Calculated properties

Crystal	Symmetry	Method	Result
LaZrPd$_2$Sb$_2$	P$\bar{3}$m1, trigonal	MACE-MPA-0 (machine-learned potential)	incompressibility 96 GPa
BiMoO$_4$	Cmcm, orthorhombic	r2SCAN+U	mean Bader effective charge Q$_B$ of Bi 2.00 e; mean Bader effective charge Q$_B$ of Mo 2.68 e; mean Bader effective charge Q$_B$ of O -1.17 e